Calculated properties

1. Sr3TiSn2O9 (P-3m1): DFT (PBEsol) volume of the conventional unit cell (Z = 1) 192.5 Å³, volume per atom 12.83 Å³
2. platinum digermanide (Fm-3m): MACE-MPA-0 (machine-learned potential) conventional cell volume (12 atoms) 223.6 Å³
3. CoWO3(BO3) (C2/m): r2SCAN+U volume of the unit cell (Z = 4) 475.6 Å³
4. Li4MnPtO6 (C2): r2SCAN+U unit cell volume 209.5 Å³, number of atoms in the cell 24, volume per atom 8.730 Å³
5. Nd2O3 (P-3m1): DFT (PBEsol) unit cell volume (5 atoms) 72.73 Å³
6. Rb4TlF5 (I4): WC volume of the unit cell (Z = 2) 439.7 Å³
7. ScV2Al4 (I4/mmm): r2SCAN meta-GGA conventional cell volume 226.8 Å³, number of formula units Z 2, volume per atom 16.20 Å³
8. RbPF6 (R-3): DFT (PBEsol) (remark: doubtful: two programs disagree under PBEsol) unit cell volume (hexagonal axes) 355.5 Å³, number of atoms in the cell 24
9. InGaAl2N4 (Pm): DFT (PBEsol) unit-cell volume (8 atoms) 94.96 Å³
10. WCu3 (P-3m1): r2SCAN meta-GGA volume of the unit cell (4 atoms) 51.84 Å³
11. Ba17O16 (I4/m): optB86b-vdW unit cell volume 1434 Å³, number of atoms in the cell 66
12. RuAl4Ni5 (P3m1): PET-OMat-S (machine-learned potential) unit cell volume (Z = 1) 130.0 Å³, volume per atom 13.00 Å³
13. Ir2Co3Rh (Pmm2): DFT (PBEsol) cell volume 73.45 Å³, number of atoms in the cell 6
14. Na5Li4Ta3S12 (I-42m): HSE06 hybrid DFT unit cell volume 1202 Å³, number of atoms in the cell 48, volume per atom 25.04 Å³
15. vanadium ditelluride (P6_3mc): DFT-LDA (remark: doubtful) cell volume V (6 atoms) 139.8 Å³
16. Mg4SnSiO8 (F-43m): DFT-LDA unit-cell volume 569.8 Å³, number of formula units Z 4